DFT results

Task: estimate the r²SCAN+rVV10 result for C12H8CdN2O4S (space group P-421m, no. 113).
Answer: elastic constant (C11) 44.4 GPa, elastic constant (C12) 17.7 GPa, elastic constant (C13) 26.1 GPa, elastic constant (C33) 154 GPa, elastic constant (C44) 3.6 GPa and elastic constant (C66) 10.1 GPa